Calculated properties

When Mg3In2Se6 (R-3m) is calculated with r²SCAN+rVV10, the unit cell volume (hexagonal axes, 33 atoms) is 810.5 Å³.
When CaCd15O16 (Im-3m, cubic) is calculated with hybrid DFT (HSE06), the unit cell volume (64 atoms) is 835.8 Å³.